DFT results

crystal; symmetry; theory; resistivity–mean free path product along the worst axis [×10⁻¹⁶ Ω m²]
Mg2Pd3Sn3 intermetallic; #193; r²SCAN; 16.2
Y2Zn3Al intermetallic; #8; r²SCAN; 22.0